Calculated properties

compound	space group	functional	remark	result
MoNbRuCu intermetallic	P2/m, monoclinic	r²SCAN	-	unit-cell volume (Z = 1) 58.60 Å³
boron nitride (BN)	P63/mmc, hexagonal	rVV10	-	unit cell volume (Z = 2) 36.67 Å³
Y2Au6In	C2/m	r²SCAN	-	unit cell volume 366.5 Å³; number of atoms in the cell 18
Rb3In2Sb3 (rubidium indium antimonide)	Cmcm, orthorhombic	r2SCAN+rVV10	-	unit cell volume (Z = 4) 1171 Å³; volume per atom 36.60 Å³
C15 PuNi2	Fd-3m, cubic	HSE	doubtful	unit-cell volume 370.6 Å³; number of atoms in the cell 24; volume per atom 15.44 Å³
Au3GaAl8 intermetallic	I4/mmm, tetragonal	r²SCAN	-	volume of the conventional unit cell (Z = 2) 433.0 Å³
aluminum nitride (AlN)	P42/mnm, tetragonal	GGA-PBEsol	-	conventional cell volume (8 atoms) 87.31 Å³
Mn2Fe3Pt5 intermetallic	P4/mmm, tetragonal	MACE-MPA-0 (machine-learned potential)	not the ground state	volume of the unit cell (Z = 1) 143.8 Å³